{"compound": "monoclinic Cr₃Se₄", "space_group": "C2/m", "method": "DFT (r2SCAN)", "free-carrier plasma frequency [eV]": 1.65, "Fermi velocity vF (rms) [×10⁵ m/s]": 2.73, "ρλ [×10⁻¹⁶ Ω m²]": 55.3, "ħω_p,min [eV]": 1.33, "maximum Drude plasma frequency [eV]": 1.93, "best-axis ρλ [×10⁻¹⁶ Ω m²]": 44.3}
{"compound": "Ca3Fe2W2O12", "space_group": "Pm", "method": "r²SCAN+U", "absolute local spin moment on Fe including SOC [Bohr magnetons]": 4.00}
{"compound": "CeEuNbO₆Sr", "space_group": "P1̄", "method": "r²SCAN+U", "occupation n_4f per Eu atom": 6.8, "occupied Eu 4f band center relative to the valence band maximum [eV]": -0.13, "occupation n_4d per Nb atom": 2.5, "occupied Nb 4d band center relative to the valence band maximum [eV]": -6.56, "occupation n_2p per O atom": 4.9, "occupied O 2p band center relative to the valence band maximum [eV]": -5.05}
{"compound": "C10H10F2N6O6", "space_group": "P21/c", "method": "r²SCAN+rVV10 shifted to the HSE06 gap", "long-wavelength refractive index": 1.75, "electronic contribution to the dielectric constant": 3.07, "index of refraction n for 589 nm light": 1.80, "optical birefringence (λ → ∞)": 0.514, "Δn at 589 nm": 0.584, "Abbe number": 21}
{"compound": "double perovskite Ba₂LuO₆Ru", "method": "hybrid DFT (HSE06)", "theoretical smallest valence-to-conduction band separation at the same k-point [eV]": 2.31}
{"compound": "O₃Te", "space_group": "Fd3̄m", "method": "r²SCAN+rVV10", "E_f [eV atom⁻¹]": -0.95, "measured": "O3Te (R-3c): formation enthalpy -348 kJ/mol, or -0.902 eV/atom (298 K)"}
{"compound": "Ca₂Fe₄GdNaO₂₄Ti₈", "space_group": "Pmm2", "method": "r²SCAN+U", "remark": "the magnetic order is undecided", "maximum on-site magnetic moment [Bohr magnetons]": 6.88, "μ0M [T]": 0.63, "E(lowest non-FM order) − E(FM) [meV per magnetic atom]": 0.0}
{"compound": "BaBi2Sc2S7", "space_group": "R32", "method": "DFT (r2SCAN)", "hole effective mass mh* harmonically averaged over directions [m_0]": 4.379}
{"compound": "ordered Hg₀.₃₇₅Zn₀.₆₂₅S", "space_group": "P3m1", "method": "DFT (r2SCAN)", "remark": "without LO-TO splitting", "ω_max(Γ) [cm⁻¹]": 339}
{"compound": "Hf2NbVN4", "space_group": "Cm", "method": "PET-OMat-S (machine-learned potential)", "G_VRH [GPa]": 128.2, "VRH-averaged elastic modulus E [GPa]": 325.0, "Hill-averaged Poisson ratio": 0.268, "polycrystalline longitudinal sound velocity [km s⁻¹]": 6.213, "transverse wave speed cT in a polycrystalline solid [km s⁻¹]": 3.498, "θD^el [K]": 520.4}
{"compound": "AuBBaK₂O₃", "space_group": "P6₃/mmc", "system": "hydrogen interstitial", "method": "r²SCAN, against HSE06's band edges", "ΔE_form(H_i, q = +1, EF = E_VBM) for a H₂ gas reservoir [eV]": -1.17}
{"compound": "ordered MoTe₀.₅Se₁.₅", "space_group": "P3m1", "method": "r²SCAN with independent particles and HSE06's gap, at long wavelengths", "IPA birefringence Δn(0) in the static limit": 0.746, "static refractive index in the independent-particle approximation": 3.76}